Within r²SCAN with HSE06 band edges, a H interstitial (H_i) in WZn2O4 (space group #15) (in the growth that favours it most) is found to have an energy of defect formation with the Fermi level at the gap centre of 0.86 eV.

Within r²SCAN with HSE06 band edges, a Sr interstitial (Sr_i) in strontium selenite (SrSeO3) (space group #11) (in the growth that favours it most) (remark: further charges may be stable) is found to have an energy of defect formation with the Fermi level at the gap centre of 3.80 eV.

Within r²SCAN with HSE06 band edges, an O-site vacancy (v_O) in VGa3O7 (space group #160) (site 9b at 0.2 0.8 0.77, in the growth that favours it most) (remark: further charges may be stable; The perfect crystal gains by a distortion that a defect or a carrier set off in another calculation, so it is probably unstable at 0 K, and these numbers are for the undistorted form) is found to have an energy of defect formation with the Fermi level at the gap centre of 0.59 eV.

A substitutional Tm impurity at the Ca site (Tm_Ca) in Ta2Ca4O9 (space group #14) (site 2d at 0.5 0 0.5, in the growth that favours it most) was studied in r²SCAN with HSE06 band edges (remark: further charges may be stable), where its energy of defect formation with the Fermi level at the gap centre equals -1.63 eV.

Within r²SCAN+rVV10 with HSE06 band edges, a substitutional Cl atom (Cl_Se) in trigonal selenium (space group #152) (in the growth that favours it most) is found to have an energy of defect formation with the Fermi level at the gap centre of 1.43 eV.

Within r²SCAN+rVV10 with HSE06 band edges, a substitutional Sn impurity at the As site (Sn_As) in Ca4As3 (space group #55) (site 4f at 0 0.5 0.12, in the growth that favours it most) (remark: further charges may be stable) is found to have an energy of defect formation with the Fermi level at the gap centre of 0.38 eV.

Within r²SCAN+rVV10 with HSE06 band edges, a substitutional F impurity at the Se site (F_Se) in Ba2GeTe2Se2 (space group #11) (in the growth that favours it most) (remark: further charges may be stable) is found to have an energy of defect formation with the Fermi level at the gap centre of 1.39 eV.

A Sr interstitial (Sr_i) in Ga2Sr3O6 (space group #139) (in the growth that favours it most) was studied in r²SCAN with HSE06 band edges (remark: further charges may be stable), where its energy of defect formation with the Fermi level at the gap centre equals 2.81 eV.